Compound; Space group; System; Method; Remark; Result
calcium thiogallate; Fddd; Ga vacancy (V_Ga), Wyck. 32h, x/a = 0.09, y/b = 0.3, z/c = 0.25; r2SCAN with HSE06 band edges; further charges may be stable; "number of unpaired electrons (q = +3) 0.00; number of unpaired electrons (q = +1) 0.00; number of unpaired electrons (q = -1) 0.00; number of unpaired electrons (q = -2) 1; number of unpaired electrons (q = -3) 0.00"
Li4SrP2; R-3m; C on P's site; r2SCAN with HSE06 band edges; -; "number of unpaired electrons (q = +1) 2; number of unpaired electrons (q = 0) 1; number of unpaired electrons (q = -1) 0.00"
tetragonal double perovskite Sr2GaSbO6; -; antisite Ga on the Sb sublattice (Ga_Sb); r2SCAN with HSE06 band edges; -; "number of unpaired electrons (q = +1) 1; number of unpaired electrons (q = 0) 0.00; number of unpaired electrons (q = -1) 1; number of unpaired electrons (q = -2) 0.00"
SrGa2Si2O8; P2_1/c; La replacing Sr (La_Sr); r2SCAN with HSE06 band edges; further charges may be stable; "number of unpaired electrons (q = +1) 0.00; number of unpaired electrons (q = 0) 1"
Sr4AlNbO8; P2_1/c; N replacing O (N_O), 4e (0.05, 0.71, 0.87); r2SCAN with HSE06 band edges; -; "number of unpaired electrons (q = +2) 1; number of unpaired electrons (q = 0) 1; number of unpaired electrons (q = -1) 0.00"
zirconium dioxide; Pca2_1; B replacing Zr (B_Zr); r2SCAN with HSE06 band edges; -; "number of unpaired electrons (q = +3) 0.00; number of unpaired electrons (q = +2) 1; number of unpaired electrons (q = +1) 0.00; number of unpaired electrons (q = -1) 0.00"
beta-lithium orthotantalate; -; Mg replacing Li (Mg_Li), site (0.04, 0.1, 0.13), multiplicity 8, Wyckoff letter f; r2SCAN with HSE06 band edges; further charges may be stable; "number of unpaired electrons (q = +1) 0.00; number of unpaired electrons (q = 0) 1; number of unpaired electrons (q = -3) 0.00"
SrSc2S4; Pnma; interstitial Sr; r2SCAN with HSE06 band edges; further charges may be stable; "number of unpaired electrons (q = +2) 0.00; number of unpaired electrons (q = +1) 1"
monoclinic gallium(II) telluride; -; Ga vacancy (V_Ga), atomic position 4i: 0.26, 0, 0.7; r2SCAN+rVV10 with HSE06 band edges; -; "number of unpaired electrons (q = -1) 0.00; number of unpaired electrons (q = -2) 1; number of unpaired electrons (q = -3) 0.00"
SrHg2O2Cl2; P2_1/c; Sr vacancy (V_Sr); r2SCAN with HSE06 band edges; further charges may be stable; "number of unpaired electrons (q = +2) 0.00; number of unpaired electrons (q = 0) 0.00; number of unpaired electrons (q = -1) 1; number of unpaired electrons (q = -2) 0.00"
LiCuO; I4/mmm; Cu vacancy (V_Cu); r2SCAN with HSE06 band edges; further charges may be stable; "number of unpaired electrons (q = 0) 1; number of unpaired electrons (q = -1) 0.00"
Au3ScO6; P-1; O vacancy, site 2i at 0.32 0.65 0.67; r2SCAN with HSE06 band edges; -; "number of unpaired electrons (q = 0) 0.00; number of unpaired electrons (q = -1) 1"
3R-molybdenum disulphide; -; Re replacing Mo (Re_Mo); r2SCAN+rVV10 with HSE06 band edges; -; "number of unpaired electrons (q = +1) 0.00; number of unpaired electrons (q = 0) 1"